AuInCl4 (space group I-4); r2SCAN+rVV10 shifted to the HSE06 gap; long-wavelength refractive index 1.89; high-frequency relative permittivity 3.58; real part of the complex refractive index at 589 nm 1.95; long-wavelength birefringence 0.012; Δn(589 nm) 0.013; V-number 19